{"compound": "strontium yttrium platinum silicide (SrYPt4Si4)", "space_group": "P4mm, no. 99", "method": "r²SCAN", "E above hull [meV atom⁻¹]": 15, "crystal binding energy relative to isolated atoms [eV atom⁻¹]": 5.80, "total DOS at the Fermi energy [per eV per atom]": 0.41, "bare Sommerfeld coefficient [mJ/(mol K²)]": 9.7, "calculated density [g/cc]": 10.01, "heat of formation with spin-orbit effects included [eV atom⁻¹]": -1.059}
{"compound": "Rh-Zn compound Rh5Zn6", "space_group": "Immm, no. 71", "method": "r²SCAN", "E above hull [meV atom⁻¹]": 67, "crystal binding energy relative to isolated atoms [eV atom⁻¹]": 3.65, "total DOS at the Fermi energy [per eV per atom]": 0.51, "bare Sommerfeld coefficient [mJ/(mol K²)]": 13.3, "calculated density [g/cc]": 9.71}
{"compound": "CaNiSi3", "space_group": "I4mm", "method": "r²SCAN", "E above hull [meV atom⁻¹]": 13, "crystal binding energy relative to isolated atoms [eV atom⁻¹]": 4.64, "total DOS at the Fermi energy [per eV per atom]": 0.27, "bare Sommerfeld coefficient [mJ/(mol K²)]": 3.20, "calculated density [g/cc]": 3.82}
{"compound": "Y6TiBi2", "space_group": "P-62m", "method": "r²SCAN+rVV10", "E above hull [meV atom⁻¹]": 42, "crystal binding energy relative to isolated atoms [eV atom⁻¹]": 4.49, "total DOS at the Fermi energy [per eV per atom]": 0.72, "bare Sommerfeld coefficient [mJ/(mol K²)]": 15.21, "calculated density [g/cc]": 6.27, "heat of formation with spin-orbit effects included [eV atom⁻¹]": -0.469}
{"compound": "Y-Rh-Au compound Y6RhAu5", "space_group": "Immm, no. 71", "method": "r²SCAN", "E above hull [meV atom⁻¹]": 45, "crystal binding energy relative to isolated atoms [eV atom⁻¹]": 4.84, "total DOS at the Fermi energy [per eV per atom]": 0.61, "bare Sommerfeld coefficient [mJ/(mol K²)]": 17.4, "calculated density [g/cc]": 9.95, "heat of formation with spin-orbit effects included [eV atom⁻¹]": -0.920}
{"compound": "bismuth arsenide (BiAs2)", "space_group": "C2/m, no. 12", "method": "r²SCAN+rVV10", "E above hull [meV atom⁻¹]": 61, "crystal binding energy relative to isolated atoms [eV atom⁻¹]": 2.86, "total DOS at the Fermi energy [per eV per atom]": 0.03, "bare Sommerfeld coefficient [mJ/(mol K²)]": 0.21, "calculated density [g/cc]": 7.23, "heat of formation with spin-orbit effects included [eV atom⁻¹]": 0.064}
{"compound": "Ca-Ga-Al compound CaGaAl2", "space_group": "Pnma, no. 62", "method": "r²SCAN", "E above hull [meV atom⁻¹]": 21, "crystal binding energy relative to isolated atoms [eV atom⁻¹]": 3.39, "total DOS at the Fermi energy [per eV per atom]": 0.28, "bare Sommerfeld coefficient [mJ/(mol K²)]": 2.60, "calculated density [g/cc]": 3.12}
{"compound": "Ni4Y2SbAs3", "space_group": "P-4m2, no. 115", "method": "r²SCAN", "E above hull [meV atom⁻¹]": 126, "crystal binding energy relative to isolated atoms [eV atom⁻¹]": 4.55, "total DOS at the Fermi energy [per eV per atom]": 0.49, "bare Sommerfeld coefficient [mJ/(mol K²)]": 11.7, "calculated density [g/cc]": 7.54, "heat of formation with spin-orbit effects included [eV atom⁻¹]": -0.746}
{"compound": "calcium tin oxide (Ca5Sn3O)", "space_group": "I4/mcm, no. 140", "method": "r²SCAN", "E above hull [meV atom⁻¹]": 85, "crystal binding energy relative to isolated atoms [eV atom⁻¹]": 3.81, "total DOS at the Fermi energy [per eV per atom]": 0.44, "bare Sommerfeld coefficient [mJ/(mol K²)]": 9.36, "calculated density [g/cc]": 3.76, "heat of formation with spin-orbit effects included [eV atom⁻¹]": -1.255}
{"compound": "CaRhBi2", "space_group": "Cmcm", "method": "r²SCAN+rVV10", "E above hull [meV atom⁻¹]": 55, "crystal binding energy relative to isolated atoms [eV atom⁻¹]": 3.82, "total DOS at the Fermi energy [per eV per atom]": 0.30, "bare Sommerfeld coefficient [mJ/(mol K²)]": 2.80, "calculated density [g/cc]": 9.44, "heat of formation with spin-orbit effects included [eV atom⁻¹]": -0.492}
{"compound": "Ta2W3Mo4", "space_group": "P-3m1", "method": "r²SCAN", "E above hull [meV atom⁻¹]": 0.0, "crystal binding energy relative to isolated atoms [eV atom⁻¹]": 7.06, "total DOS at the Fermi energy [per eV per atom]": 0.41, "bare Sommerfeld coefficient [mJ/(mol K²)]": 8.73, "calculated density [g/cc]": 14.82, "heat of formation with spin-orbit effects included [eV atom⁻¹]": -0.129}
{"compound": "ZnAlF6", "space_group": "R-3", "method": "r²SCAN", "E above hull [meV atom⁻¹]": 101, "crystal binding energy relative to isolated atoms [eV atom⁻¹]": 4.10, "total DOS at the Fermi energy [per eV per atom]": 0.96, "bare Sommerfeld coefficient [mJ/(mol K²)]": 18.16, "calculated density [g/cc]": 3.89}
{"compound": "Cu3Te2S", "space_group": "Cmcm, no. 63", "method": "r²SCAN", "E above hull [meV atom⁻¹]": 12, "crystal binding energy relative to isolated atoms [eV atom⁻¹]": 3.34, "total DOS at the Fermi energy [per eV per atom]": 0.32, "bare Sommerfeld coefficient [mJ/(mol K²)]": 4.50, "calculated density [g/cc]": 6.16, "heat of formation with spin-orbit effects included [eV atom⁻¹]": -0.142}
{"compound": "TaW4Mo", "space_group": "P21/m", "method": "r²SCAN", "E above hull [meV atom⁻¹]": 2, "crystal binding energy relative to isolated atoms [eV atom⁻¹]": 7.66, "total DOS at the Fermi energy [per eV per atom]": 0.35, "bare Sommerfeld coefficient [mJ/(mol K²)]": 4.98, "calculated density [g/cc]": 17.35, "heat of formation with spin-orbit effects included [eV atom⁻¹]": -0.082}
{"compound": "V-Ru compound V3Ru2", "space_group": "P4/mmm, no. 123", "method": "r²SCAN", "E above hull [meV atom⁻¹]": 39, "crystal binding energy relative to isolated atoms [eV atom⁻¹]": 5.64, "total DOS at the Fermi energy [per eV per atom]": 0.83, "bare Sommerfeld coefficient [mJ/(mol K²)]": 9.75, "calculated density [g/cc]": 8.86}
{"compound": "La-Mn-Pt compound LaMnPt2", "space_group": "R-3m, no. 166", "method": "r²SCAN", "E above hull [meV atom⁻¹]": 39, "crystal binding energy relative to isolated atoms [eV atom⁻¹]": 5.61, "total DOS at the Fermi energy [per eV per atom]": 0.36, "bare Sommerfeld coefficient [mJ/(mol K²)]": 3.40, "calculated density [g/cc]": 11.44, "heat of formation with spin-orbit effects included [eV atom⁻¹]": -0.943}
{"compound": "Sc-Ni-Ir compound Sc2NiIr", "space_group": "P4/mmm, no. 123", "method": "r²SCAN", "E above hull [meV atom⁻¹]": 16, "crystal binding energy relative to isolated atoms [eV atom⁻¹]": 5.77, "total DOS at the Fermi energy [per eV per atom]": 0.45, "bare Sommerfeld coefficient [mJ/(mol K²)]": 4.28, "calculated density [g/cc]": 8.75, "heat of formation with spin-orbit effects included [eV atom⁻¹]": -0.800}
{"compound": "Dy-Pt-In compound DyPt2In", "space_group": "P63/mmc, no. 194", "method": "r²SCAN", "remark": "4f levels left out", "E above hull [meV atom⁻¹]": 0.0, "total DOS at the Fermi energy [per eV per atom]": 0.53, "bare Sommerfeld coefficient [mJ/(mol K²)]": 4.96, "calculated density [g/cc]": 13.81, "heat of formation with spin-orbit effects included [eV atom⁻¹]": -1.071}
{"compound": "magnesium platinum silicide (Mg2PtSi2)", "space_group": "P4/mbm, no. 127", "method": "r²SCAN", "E above hull [meV atom⁻¹]": 28, "crystal binding energy relative to isolated atoms [eV atom⁻¹]": 4.19, "total DOS at the Fermi energy [per eV per atom]": 0.30, "bare Sommerfeld coefficient [mJ/(mol K²)]": 3.50, "calculated density [g/cc]": 5.96, "heat of formation with spin-orbit effects included [eV atom⁻¹]": -0.501}
{"compound": "La6NiAg", "space_group": "I4/mmm", "method": "r²SCAN", "E above hull [meV atom⁻¹]": 60, "crystal binding energy relative to isolated atoms [eV atom⁻¹]": 3.98, "total DOS at the Fermi energy [per eV per atom]": 1.13, "bare Sommerfeld coefficient [mJ/(mol K²)]": 21.36, "calculated density [g/cc]": 6.56}
{"compound": "La-Sc-Ag-Sn compound La2ScAg3Sn4", "space_group": "P-4m2, no. 115", "method": "r²SCAN", "E above hull [meV atom⁻¹]": 76, "crystal binding energy relative to isolated atoms [eV atom⁻¹]": 3.89, "total DOS at the Fermi energy [per eV per atom]": 0.23, "bare Sommerfeld coefficient [mJ/(mol K²)]": 5.4, "calculated density [g/cc]": 7.31, "heat of formation with spin-orbit effects included [eV atom⁻¹]": -0.542}
{"compound": "Ti5As2S", "space_group": "Pbam, no. 55", "method": "r²SCAN", "E above hull [meV atom⁻¹]": 37, "crystal binding energy relative to isolated atoms [eV atom⁻¹]": 5.09, "total DOS at the Fermi energy [per eV per atom]": 0.45, "bare Sommerfeld coefficient [mJ/(mol K²)]": 8.40, "calculated density [g/cc]": 5.61}
{"compound": "La-Ru-Cu compound La3Ru2Cu", "space_group": "P4/mmm, no. 123", "method": "r²SCAN", "E above hull [meV atom⁻¹]": 108, "crystal binding energy relative to isolated atoms [eV atom⁻¹]": 4.86, "total DOS at the Fermi energy [per eV per atom]": 0.40, "bare Sommerfeld coefficient [mJ/(mol K²)]": 5.70, "calculated density [g/cc]": 8.20}
{"compound": "CuAu-type IrNb", "observed": "density 15.2 g/cm³ (L1_0)", "method": "r²SCAN", "E above hull [meV atom⁻¹]": 0.0, "crystal binding energy relative to isolated atoms [eV atom⁻¹]": 7.37, "total DOS at the Fermi energy [per eV per atom]": 0.75, "bare Sommerfeld coefficient [mJ/(mol K²)]": 3.54, "calculated density [g/cc]": 14.95, "heat of formation with spin-orbit effects included [eV atom⁻¹]": -0.583}
{"compound": "lanthanum ruthenium antimonide (La6RuSb2)", "space_group": "P-62m, no. 189", "method": "r²SCAN+rVV10", "E above hull [meV atom⁻¹]": 56, "crystal binding energy relative to isolated atoms [eV atom⁻¹]": 4.97, "total DOS at the Fermi energy [per eV per atom]": 0.78, "bare Sommerfeld coefficient [mJ/(mol K²)]": 16.56, "calculated density [g/cc]": 7.06, "heat of formation with spin-orbit effects included [eV atom⁻¹]": -0.790}
{"compound": "Ba8RhAu2Sb", "space_group": "P2/m", "method": "r²SCAN", "E above hull [meV atom⁻¹]": 70, "crystal binding energy relative to isolated atoms [eV atom⁻¹]": 3.16, "total DOS at the Fermi energy [per eV per atom]": 0.60, "bare Sommerfeld coefficient [mJ/(mol K²)]": 17.2, "calculated density [g/cc]": 4.85, "heat of formation with spin-orbit effects included [eV atom⁻¹]": -0.562}
{"compound": "La2Pt4Zn3In", "space_group": "P-4m2", "method": "r²SCAN", "E above hull [meV atom⁻¹]": 41, "crystal binding energy relative to isolated atoms [eV atom⁻¹]": 4.62, "total DOS at the Fermi energy [per eV per atom]": 0.47, "bare Sommerfeld coefficient [mJ/(mol K²)]": 11.0, "calculated density [g/cc]": 11.38, "heat of formation with spin-orbit effects included [eV atom⁻¹]": -0.856}
{"compound": "Sb4O6I", "space_group": "C2/m, no. 12", "method": "r²SCAN+rVV10", "E above hull [meV atom⁻¹]": 97, "crystal binding energy relative to isolated atoms [eV atom⁻¹]": 3.97, "total DOS at the Fermi energy [per eV per atom]": 0.25, "bare Sommerfeld coefficient [mJ/(mol K²)]": 6.6, "calculated density [g/cc]": 5.84, "heat of formation with spin-orbit effects included [eV atom⁻¹]": -1.257}
{"compound": "Ca-Ag-Ga compound Ca5AgGa2", "space_group": "I4/mcm, no. 140", "method": "r²SCAN", "E above hull [meV atom⁻¹]": 15, "crystal binding energy relative to isolated atoms [eV atom⁻¹]": 2.74, "total DOS at the Fermi energy [per eV per atom]": 0.70, "bare Sommerfeld coefficient [mJ/(mol K²)]": 13.20, "calculated density [g/cc]": 3.16}
{"compound": "Zr2Pd9In", "space_group": "P4/mmm", "method": "r²SCAN", "E above hull [meV atom⁻¹]": 0.0, "crystal binding energy relative to isolated atoms [eV atom⁻¹]": 4.98, "total DOS at the Fermi energy [per eV per atom]": 0.21, "bare Sommerfeld coefficient [mJ/(mol K²)]": 5.8, "calculated density [g/cc]": 10.86}
{"compound": "La-Sn-Bi compound La2Sn3Bi3", "space_group": "Pmmm, no. 47", "method": "r²SCAN+rVV10", "E above hull [meV atom⁻¹]": 62, "crystal binding energy relative to isolated atoms [eV atom⁻¹]": 3.91, "total DOS at the Fermi energy [per eV per atom]": 0.70, "bare Sommerfeld coefficient [mJ/(mol K²)]": 13.28, "calculated density [g/cc]": 8.99, "heat of formation with spin-orbit effects included [eV atom⁻¹]": -0.598}
{"compound": "tungsten nickel boride (WNiB2)", "space_group": "Pnma, no. 62", "method": "r²SCAN", "E above hull [meV atom⁻¹]": 32, "crystal binding energy relative to isolated atoms [eV atom⁻¹]": 6.59, "total DOS at the Fermi energy [per eV per atom]": 0.22, "bare Sommerfeld coefficient [mJ/(mol K²)]": 2.08, "calculated density [g/cc]": 12.07, "heat of formation with spin-orbit effects included [eV atom⁻¹]": -0.325}